DFT results

Within optB88-vdW, LaCd2 (No. 227) is found to have a unit cell volume (24 atoms) of 621.2 Å³ and a volume per atom of 25.88 Å³.
SrCuAsN (No. 129) was studied in DFT (r2SCAN), where its unit cell volume equals 136.6 Å³, its number of atoms in the cell equals 8 and its volume per atom equals 17.08 Å³.
HfIrZn (No. 62) was studied in DFT (r2SCAN), where its unit-cell volume equals 201.5 Å³, its number of formula units Z equals 4 and its volume per atom equals 16.79 Å³.
Cs4BeP2 (No. 166) was studied in vdW-DF3-opt1, where its unit-cell volume (hexagonal axes, 21 atoms) equals 803.8 Å³.
Within SevenNet-0 (machine-learned potential), Mo3Nb3Pt2 (R32) is found to have a unit cell volume (hexagonal axes) of 401.0 Å³, a number of formula units Z of 3 and a volume per atom of 16.71 Å³.
LaTiNO2 (Pmma) was studied in SevenNet-l3i5 (machine-learned potential), where its volume of the conventional unit cell (Z = 2) equals 125.3 Å³.
Within DFT (r2SCAN), MgScRhPd (F-43m) is found to have a unit cell volume (16 atoms) of 257.9 Å³ and a volume per atom of 16.12 Å³.
Mn3Al3SiGe2 (No. 42) was studied in DFT (r2SCAN), where its unit cell volume equals 448.4 Å³ and its number of formula units Z equals 4.